Computed values

Compound & Space group & Functional & Result \\
\hline
RhCoMn₄Ge₄ & Pmm2 & r²SCAN & unit cell volume (Z = 1) 148.9 Å³ \\
Li2BaMg2Si2 & R-3m & r²SCAN & unit cell volume (hexagonal axes) 473.2 Å³; number of atoms in the cell 21 \\
Zn₂Ba₂PSbF₂ & P4mm & PET-MAD-S 1.6 (machine-learned potential) & unit cell volume 177.5 Å³; number of atoms in the cell 8 \\
LaRbSe₂ & R3̄m & LAK & unit cell volume (hexagonal axes, 12 atoms) 421.0 Å³ \\
Ga₂InP₃ & I4̄m2 & MACE-MPA-0 (machine-learned potential) & unit cell volume 273.4 Å³; number of atoms in the cell 12 \\
Ni7AuIn4 & P2/m & GGA-PBEsol & unit cell volume (12 atoms) 166.2 Å³ \\
Ge2Pb9C5 & R3m & PET-OMAD-S (machine-learned potential) & unit cell volume (hexagonal axes) 1034 Å³; number of formula units Z 3 \\
InAu & Pnma & MACE-MPA-0 (machine-learned potential) & unit cell volume 177.2 Å³; number of formula units Z 4 \\
Ta₂AsPO₁₀ & C2 & GGA-PBEsol & unit cell volume 372.9 Å³; number of formula units Z 2 \\
BaMg2Sb2 & P-3m1 & r2SCAN+rVV10 & unit cell volume (Z = 1) 160.7 Å³; volume per atom 32.14 Å³ \\
AgCsO & Cmcm & GGA-PBEsol & unit cell volume (Z = 4) 349.8 Å³; volume per atom 29.15 Å³ \\
ordered TaW₀.₂₅Mo₀.₇₅ & Fmmm & r²SCAN & unit cell volume 1070 Å³; number of atoms in the cell 64; volume per atom 16.72 Å³ \\